First-principles data

- ZnAlSbTe in Pmm2: r2SCAN meta-GGA unit cell volume 116.3 Å³, number of atoms in the cell 4, volume per atom 29.08 Å³
- La2Te2HF in P-6m2: PET-MAD-S 1.6+D3(BJ) (machine-learned potential) unit cell volume (6 atoms) 140.0 Å³
- hexagonal AgCl in P6$_{3}$mc: DFT (PBE) unit cell volume (4 atoms) 112.1 Å³, volume per atom 28.02 Å³
- orthorhombic Ti$_{5}$CrMn$_{6}$ in Immm: vdW-DF-C09 unit cell volume (Z = 2) 296.8 Å³
- marcasite-type RuAs$_{2}$ in Pnnm: r2SCAN+rVV10 unit cell volume 100.3 Å³, number of atoms in the cell 6
- tetragonal AlLaZnIn$_{2}$ in I$\bar{4}$m2: PET-MAD-S 1.6 (machine-learned potential) unit cell volume (Z = 2) 231.6 Å³
- Na2NiZnO4 in P2/m: r2SCAN meta-GGA unit cell volume (8 atoms) 80.34 Å³
- Mn4Pt2Pd2CoNi3 in I4mm: DFT (PBEsol) unit cell volume 307.6 Å³, number of formula units Z 2, volume per atom 12.82 Å³
- tetragonal PdSe in P4$_{2}$/m: r2SCAN+rVV10 unit cell volume 316.5 Å³, number of formula units Z 8
- rhombohedral ordered CdSe$_{0.8}$Te$_{0.2}$ in R3m: r2SCAN-L unit cell volume (hexagonal axes) 913.8 Å³, number of atoms in the cell 30, volume per atom 30.46 Å³
- hexagonal Co$_{4}$InNi in P$\bar{6}$m2: DFT-LDA unit cell volume (6 atoms) 70.56 Å³
- hexagonal SnCu in P6/mmm: DFT (PBEsol) unit cell volume (Z = 3) 112.7 Å³, volume per atom 18.78 Å³
- monoclinic Mg$_{2}$Sn$_{2}$P$_{3}$As in C2: DFT (PBEsol) unit cell volume 407.3 Å³, number of formula units Z 2
- trigonal AlGa$_{2}$As$_{3}$ in P3m1: r2SCAN meta-GGA unit cell volume 136.8 Å³, number of formula units Z 1
- SnMoS4 in Cm: optB88-vdW unit cell volume (12 atoms) 257.6 Å³
- AuGaSiSe4 in I-4: PET-OMAD-S (machine-learned potential) unit cell volume 339.0 Å³, number of formula units Z 2